With PET-OMAD-S (machine-learned potential), we obtain for Heusler Rh2CuSn (Fm-3m) a lowest optical phonon at the zone centre (negative if imaginary) of 168.1 cm⁻¹, a mean linear thermal expansion coefficient at 300 K of 10.64 10⁻⁶/K, a mean Grüneisen parameter at 300 K of 2.170, a heat capacity at constant pressure at 300 K of 96.84 J/(mol K) and an entropy at 298.15 K of 137.20 J/(mol K).